compound; space group; case; theory; mean isomer shift against a source in SmPd3 [mm/s]
Gd4RuCd; F-43m; 155Gd Mössbauer spectrum; r2SCAN; 0.08